* hexagonal As2AuCuSr2 in P-6m2: r²SCAN nearest neighbours (Au–As) 2.53 Å, nearest neighbours (Cu–As) 2.53 Å, nearest neighbours (Sr–Cu) 3.30 Å
* rhombohedral Al7Cu2La2Y in R-3m: r²SCAN width of hyperbolic range 0.00 eV, mean interband ε2 from 800 to 2500 nm 39
* BiSnF5 in C2/c, 119Sn Mössbauer spectrum: r²SCAN isomer shift against CaSnO3 or SnO2 (Sn) 3.53 mm/s, quadrupole splitting (Sn) 1.40 mm/s, field gradient Vzz (Sn) -16.2 ×10²¹ V/m², field gradient's asymmetry (Sn) 0.51
* hexagonal SnYZn in P63/mmc: r²SCAN field gradient Vzz (Zn) 1.47 ×10²¹ V/m², field gradient's asymmetry (Zn) 0.00, quadrupole coupling size (Zn) 4.33 MHz, highest NQR line (Zn) 1.30 MHz, field gradient Vzz (Sn) -4.40 ×10²¹ V/m², field gradient's asymmetry (Sn) 0.00
* orthorhombic O18Sr5V6 in Pmmm: r²SCAN density 5.19 g/cm³, energy above competing phases 69 meV/atom, cohesive energy 5.98 eV/atom, states at Fermi level 0.21 per eV per atom
* rhombohedral IrKLi6O6 in R-3m: r²SCAN mean spins with what they induce (Ir) 2 μB
* monoclinic CeI2Te2 in C2/m: r2SCAN+rVV10 barrier to sliding 2.31 meV/Å², barrier to sliding, at the harder gap if there are two 2.31 meV/Å²
* Sr2BiSbS5 in Cmc21: r2SCAN+rVV10 electrons per atom (filled shells, S 3p) 4.9, band centre from the valence band top (filled shells, S 3p) -3.33 eV
* orthorhombic FrRbSb3 in Fmmm, neutral missing Sb atom (V_Sb) (site 1 of 2), 30-atom supercell, referenced to the pure elements: mBEEF formation energy 1.44 eV
* triclinic Ag2Au5 in P-1, neutral missing Au atom (V_Au) (next to 3 Ag and 9 Au), supercell size: 28 atoms, chemical potential limit: Ag-rich: HSE06 (remark: doubtful: it includes the strain energy of another functional's geometry) formation energy 0.65 eV
* NbNiRhIr in Pmmm: r²SCAN quadrupole coupling size (Ni) 1.90 MHz, highest NQR line (Ni) 0.994 MHz, field gradient Vzz (Rh) 5.88 ×10²¹ V/m², field gradient's asymmetry (Rh) 0.35
* AcBr3(10-10) [P63/m]/BaAl2O4(0001) [P6322] interface: r2SCAN+rVV10 work of separation 0.675 J/m², shortest distance across 2.30 Å, interface dipole 2.55 eV
* orthorhombic AgBaS3Sm in Cmcm: r2SCAN+rVV10 (remark: 4f levels left out) energy above hull 0.0 meV/atom, density 5.52 g/cm³
* trigonal CoPt2Si4W2 in P3m1: SevenNet-l3i5 (machine-learned potential) formation energy -0.14 eV per atom
* rhombohedral As3Cd2KMg2 in R-3m: r2SCAN+rVV10 shear modulus 26.8 GPa, Young's modulus 66.1 GPa, Poisson ratio 0.23, density 4.42 g/cm³, hydrostatic bulk modulus 39.0 GPa, universal anisotropy index 0.32
* orthorhombic BiS2Y4 in Cmcm: HSE06 with spin-orbit coupling theoretical band gap 0.00 eV
* tetragonal BeCu2GeTe4 in I-4: r2SCAN+SOC (remark: The undoped crystal's own electrons and holes change the coefficient by 10 μV/K or more up to 10¹⁹ per cm³ at 300 K, up to 10²⁰ at 600 K and up to 10²⁰ at 900 K, and the second set's often at heavier doping and lower temperature too. Those values, of which some even have their sign reversed, hang on the gap, and on giving electrons and holes the same relaxation time. r2SCAN usually makes a gap too narrow. HSE06 gives these bands a gap of 0.52 eV) undoped Seebeck coefficient (300 K) -38 μV/K, undoped Seebeck coefficient (600 K) -28 μV/K, undoped Seebeck coefficient (900 K) -11 μV/K
* Cs2KRuOF5 in I4mm: r²SCAN energy above hull 0.0 meV/atom, cohesive energy 4.11 eV/atom, density 4.57 g/cm³
* MnP-type NiSi in Pnma, -1% biaxial strain in the (100) plane: GFN1-xTB (tight binding) (remark: doubtful: it relaxed to a cell whose proportions differ from the given one's by over 8%) lowest optical phonon at the zone centre (negative if imaginary) 78.74 cm⁻¹
* C7H7ClN2 in Cc: r2SCAN+rVV10 shear modulus 7.9 GPa, Young's modulus 20.5 GPa, Poisson ratio 0.30, density 1.51 g/cm³, hydrostatic bulk modulus 16.1 GPa, universal anisotropy index 1.9
* triclinic C11H18N2O3S2 in P-1: HSE06 theoretical band gap 4.12 eV
* Sr3Pd4Ge2 in C2/m: r²SCAN unscreened plasma energy of free electrons 3.22 eV, least unscreened plasma energy over polarisations 1.75 eV, lowest plasmon 10.91 eV, sunlight absorbed by an opaque piece 47 %, daylight through a 10 nm film 39 %, width of hyperbolic range 0.00 eV
* amorphous Al0.9Pr0.1O1.5 on GaN: dielectric-dependent PBE0 (remark: a learned potential made the glass; 4f levels left out) theoretical insulator gap 6.988 eV
* tetragonal La2Mn2O3S2 in I4/mmm: r2SCAN with spin-orbit coupling in second variation orbital moment of the most magnetic atom in r2SCAN -0.001 μB
* tetragonal O8Rb in P4/mmm, neutral O self-interstitial (O_i), supercell size: 36 atoms, chemical potential limit: O-rich: rVV10 (remark: doubtful: a missing or small moment may come from starting with too little spin, or none) formation energy 2.07 eV
* tetragonal ordered Hg0.4Cd0.6Se0.2S0.8 in I-4m2: r2SCAN+rVV10 energy above hull 20 meV/atom, cohesive energy 2.60 eV/atom, density 6.06 g/cm³, formation energy with spin-orbit coupling -0.555 eV/atom
* C12H8CdCl2N2 in C2/c: r2SCAN+rVV10 electrons per atom (filled shells, C 2p) 2.8, band centre from the valence band top (filled shells, C 2p) -4.82 eV, electrons per atom (filled shells, Cl 3p) 5.7, band centre from the valence band top (filled shells, Cl 3p) -1.21 eV
* hexagonal As2GaTi6 in P-62m: r²SCAN mean Bader basin volume (Ti) 12.4 Å³, mean Bader basin volume (Ga) 22.1 Å³, mean Bader basin volume (As) 24.3 Å³
* Y4SnC2S in P-6m2: r²SCAN quadrupole coupling size (S) 3.07 MHz, highest NQR line (S) 1.54 MHz
* trigonal dilithium hexafluorozirconate, evaluated at temperature T = 300 K: r²SCAN frequency below which heat is carried in 100 nm grains (50%) 100 cm-1, frequency below which heat is carried in 100 nm grains (90%) 249 cm-1
* tetragonal dipotassium pentafluoroaluminate in P4/mmm: GW (G0W0 from r2SCAN) theoretical band gap 11.56 eV
* MoCl3 in P-31c: r2SCAN+U+rVV10 and HSE06 strongest infrared line 288 cm-1, strongest infrared line's intensity 357 km/mol, total infrared intensity 517 km/mol, highest polar longitudinal frequency 342 cm-1